First-principles data

Q: What does r2SCAN+rVV10 give for perovskite YScO3 (100) deposited on fcc Pt (110) (remark: an idealized interface; this method failed its lab check)?
A: The inverse interface capacitance with frozen ions is 0.4 m²/F and the added equivalent oxide thickness with frozen ions is 0.1 Å.

Task: estimate the r2SCAN+rVV10 result for tetragonal LaOBr (001) deposited on hexagonal Ru (10-10) (remark: an idealized interface; this method failed its lab check).
Answer: inverse interface capacitance with frozen ions -1.6 m²/F and added equivalent oxide thickness with frozen ions -0.5 Å